Calculated properties

When LaAs (Fm-3m) is measured, the cohesive energy is 1039 kJ/mol (heats of formation). According to r2SCAN+rVV10, NaCl-type LaAs has a formation energy relative to the convex hull of 0.0 meV per atom, a cohesive energy per atom of 5.48 eV per atom, a N(E$_F$) of 0.02 per eV per atom, a band value of the electronic specific heat coefficient of 0.10 mJ/(mol K²) and a mass density of 6.03 g/cm3.
At the DFT-r2SCAN level, Sc$_{12}$InAl$_3$ (P4/mmm, tetragonal) shows a formation energy relative to the convex hull of 31 meV per atom, a cohesive energy per atom of 4.13 eV per atom, a N(E$_F$) of 0.72 per eV per atom, a band value of the electronic specific heat coefficient of 27.0 mJ/(mol K²) and a mass density of 3.43 g/cm3.
At the r2SCAN+rVV10 level, amorphous Si31Al29B29La11 oxynitride with 48% N (remark: a learned potential made the glass) shows a vibrational contribution to the entropy at 300 K of 1.58 k_B per atom and a zero-point energy per atom of 105 meV per atom.
According to PBEsol+DMFT, TaZnNi (P6$_3$/mmc, hexagonal) has a Sommerfeld parameter γ of 4.020 mJ/(mol K²).
At the DFT-r2SCAN level, La$_4$Ni$_2$InB$_6$ (R-3m, rhombohedral) shows a formation energy relative to the convex hull of 21 meV per atom, a cohesive energy per atom of 5.49 eV per atom, a N(E$_F$) of 0.31 per eV per atom, a band value of the electronic specific heat coefficient of 9.5 mJ/(mol K²) and a mass density of 6.86 g/cm3.
According to DFT-r2SCAN, LiNb$_4$O$_6$ (Pmmm, orthorhombic) has a formation energy relative to the convex hull of 101 meV per atom, a cohesive energy per atom of 6.46 eV per atom, a N(E$_F$) of 0.25 per eV per atom, a band value of the electronic specific heat coefficient of 6.4 mJ/(mol K²) and a mass density of 5.59 g/cm3.
According to DFT-r2SCAN, ZrNb2B6 (P6/mmm) has a formation energy relative to the convex hull of 8 meV per atom, a cohesive energy per atom of 7.04 eV per atom, a N(E$_F$) of 0.25 per eV per atom, a band value of the electronic specific heat coefficient of 5.40 mJ/(mol K²) and a mass density of 6.60 g/cm3.
At the r2SCAN+rVV10 level, In-Ga-Zn-O glass (cation ratio In:Ga:Zn = 40:33:27) (remark: a learned potential made the glass) shows a vibrational contribution to the entropy at 300 K of 2.62 k_B per atom and a zero-point energy per atom of 63.0 meV per atom.
At the PET-OMAD-S (machine-learned potential) level, La$_4$As$_3$Sb (Cmmm, orthorhombic) shows a minimum optical phonon frequency ω$_{min}$ at the Γ point (imaginary modes negative) of 39.18 cm-1, a linear CTE α$_{avg}$ (300 K) of 11.28 ×10⁻⁶ K⁻¹, a Grüneisen parameter at 300 K of 1.559, a heat capacity at 300 K under constant pressure of 198.64 J/(mol K) and a S(298.15 K) of 360.00 J/(mol K).
At the PBEsol+DMFT level, HfV2S3Se3 (P3m1) (on the lattice of HfSn2S3Se3) shows a Sommerfeld parameter γ of 118.98 mJ/(mol K²).
According to DFT-r2SCAN, YTiIr$_2$Ga (I-4m2, tetragonal) has a formation energy relative to the convex hull of 58 meV per atom, a cohesive energy per atom of 6.07 eV per atom, a N(E$_F$) of 0.61 per eV per atom, a band value of the electronic specific heat coefficient of 7.25 mJ/(mol K²), a mass density of 10.7 g/cm3 and an E$_{form}$ (SOC) of -0.885 eV per atom.
According to DFT-r2SCAN, YCu$_3$Ga$_2$ (Cmmm, orthorhombic) has a formation energy relative to the convex hull of 0.0 meV per atom, a cohesive energy per atom of 4.00 eV per atom, a N(E$_F$) of 0.34 per eV per atom, a band value of the electronic specific heat coefficient of 4.80 mJ/(mol K²) and a mass density of 7.50 g/cm3.